{"compound": "TiPtSi", "space_group": "Pnma", "method": "PET-OMAD-S (machine-learned potential)", "B_0 [GPa]": 187}
{"compound": "Ni4ZnSb", "space_group": "C2/m", "method": "DFT (r2SCAN)", "B_0 [GPa]": 176}